According to PET-MAD-S 1.6 (machine-learned potential), CuAuZnGeTe4 in I-4 has an elastic constant C44 of 25.19 GPa, a Poisson's ratio (Hill average) of 0.343, a longitudinal speed of sound in a polycrystal of 3.428 km/s, a transverse speed of sound in a polycrystal of 1.675 km/s and an elastic Debye temperature of 183.2 K.